First-principles data

| Formula | Space group | System | Theory | Remark | Formation energy [eV/atom] |
|---|---|---|---|---|---|
| AgNiCo3Nb | Cm | Cm atomic arrangement with 33% mixed pairs | HSE06 hybrid DFT | doubtful: it includes the strain energy of another functional's geometry | 0.05 |